Ru3NiAl4 (space group I4/mmm), Pt substituting for Ni, 1 in 4 / optPBE-vdW / average DOS within approximately ±0.4 eV of the Fermi level: 0.442 states/eV per atom
orthorhombic AuScSe$_3$Sn (space group Pnma, no. 62) / r2SCAN+rVV10 / computed E$_g$^dir (with SOC): 0.70 eV